| Formula | Symmetry | Functional | Cell volume V (10 atoms) [Å³] |
|---|---|---|---|
| tetragonal Mo2MnB2 | P4/mbm, No. 127 | r2SCAN | 106.6 |